Computed values

Calculations on FeNi2Pt in No. 123 with r²SCAN yield an ε′(633 nm) of -9.5 and an imaginary part of the relative permittivity at 633 nm of 34. With r²SCAN+rVV10, we obtain for Ag2HgSnSeS3 in No. 8 an elastic modulus c11 of 81.2 GPa, an elastic modulus c12 of 32.7 GPa, an elastic modulus c13 of 49.7 GPa, an elastic modulus c22 of 66.0 GPa, an elastic modulus c23 of 42.4 GPa and an elastic modulus c33 of 63.5 GPa. With HSE06+D3(BJ), we obtain for Zr2SnS2Se4 in No. 8 a calculated band-gap energy of 0.96 eV. Calculations on AgF2 in No. 71 with SCAN+rVV10 (remark: doubtful: it includes the strain energy of another functional's geometry) yield an E_f of -1.26 eV/atom. In experiments on AgF2 (Pbca), the formation enthalpy is -86 kcal/mol (298 K). With r²SCAN+SOC, we obtain for GaSnBr3 in No. 161 an electronic band gap at the r2SCAN+SOC level of 2.90 eV. Calculations on a (010) slab of AgCuTiTe3 in No. 12 (top layer AgCuTiTe3, then AgCuTiTe3) with r²SCAN+rVV10 yield a work function φ of 5.06 eV. Calculations on the (0001) surface of hexagonal Co2Ge in P63/mmc with r²SCAN yield a work function φ of 4.27 eV. With GGA-PBEsol, we obtain for Hf2SeS in No. 74 a softest optical mode frequency at q = 0 (negative if unstable) of 83.92 cm^-1. Calculations on Cs2InBi in No. 73 with HSE yield a calculated minimum direct band gap of 0.61 eV and a calculated electronic band gap Eg with SOC included of 0.61 eV. With GGA-PBEsol, we obtain for FePt2Ni in No. 65 a calculated band-gap energy of 0.00 eV. Calculations on Ba2SrPt9 in No. 166 with r²SCAN yield an elastic modulus c11 of 198 GPa, an elastic modulus c12 of 106 GPa, an elastic modulus c13 of 97.4 GPa, an elastic modulus c33 of 230 GPa, an elastic modulus c44 of 55.1 GPa and an elastic modulus c14 of 7.5 GPa. With r²SCAN with HSE06 band edges, we obtain for interstitial O in CaSi(BO3)2 in R-3 a charge-state transition level (-1/-2) referenced to the VBM of 3.97 eV and a charge-state transition level (-1/-2) under the CBM of 3.89 eV. With r²SCAN shifted to the HSE06 gap, we obtain for K3SmTb2O6 in No. 12 a refractive index n (λ → ∞) of 1.82, an ion-clamped dielectric constant of 3.30, a refractive index at 589 nm of 1.85, an optical anisotropy Δn in the long-wavelength limit of 0.080, a Δn(589 nm) of 0.086 and a reciprocal dispersive power of 40. Calculations on BiAsO4 in No. 31 with r²SCAN shifted to the HSE06 gap+SOC yield a refractive index n (λ → ∞) of 2.10, an ion-clamped dielectric constant of 4.40, a refractive index at 589 nm of 2.18, an optical anisotropy Δn in the long-wavelength limit of 0.013, a Δn(589 nm) of 0.007 and a reciprocal dispersive power of 18. In experiments on BiAsO4 (tetrarooseveltite, scheelite type, I41/a), the refractive index is 2.2 (at 589 nm, mean index). Calculations on BeMn3O6 in R3 with HSE yield a softest optical mode frequency at q = 0 (negative if unstable) of 173.1 cm^-1. Calculations on La6Al2Ge in No. 189 with r²SCAN yield an Al magnetic moment of -0.11 Bohr magnetons and a Ge magnetic moment of -0.04 Bohr magnetons.